According to r²SCAN, Y3Ir3Zn in Cmcm has an average Bader volume of Y of 15.3 Å3, an average Bader volume of Ir of 27.4 Å3 and an average Bader volume of Zn of 15.6 Å3.
At the HSE06 level, C on Si's site in amorphous La2Si2O7 (mean over sites) (remark: this method failed its lab check; a learned potential made the glass) shows a (0/1-) level relative to the valence band maximum of 5.00 eV, a (0/1-) level's depth below the conduction band minimum of 0.84 eV, a (1-/2-) level relative to the valence band maximum of 3.14 eV, a (1-/2-) level's depth below the conduction band minimum of 2.70 eV, a (0/2-) level relative to the valence band maximum of 4.07 eV and a (0/2-) level's depth below the conduction band minimum of 1.77 eV.
At the r²SCAN level, Mo2CrFe3 in R-3m shows a K0 of 170 GPa.
At the r²SCAN+D3(BJ) level, fluorosulfonyl azide (N3SO2F) in Cc (at 1 GPa) shows a wavenumber of the lowest-lying optical phonon at the Brillouin zone centre (negative if imaginary) of 55.82 cm⁻¹.
According to HSE06, Au2P2Se6 in C2/m has a theoretical electronic band gap Eg with SOC included of 0.00 eV.
At the HSE06+BSE level, CsRbS in P6_3/mmc shows a binding energy E_bind of the lowest momentum-direct exciton of 0.537 eV, an energy of the lowest optically active exciton of 2.950 eV and an index of refraction n at a wavelength of 589 nm accounting for electron-hole attraction of 2.283.
At the r²SCAN level, Tl3MoO3F3 in R3 shows a hull distance of 0.0 meV per atom, an E_coh of 4.31 eV atom⁻¹, a mass per unit volume of 7.35 g/cm³ and a DFT+SOC formation energy of -1.946 eV atom⁻¹.
According to r²SCAN with HSE06 band edges, O(As) in RhSbAs in P2_1/c (under the most favorable growth conditions for the defect) (remark: further charges may be stable) has a defect formation energy with EF halfway between the VBM and CBM of 1.85 eV.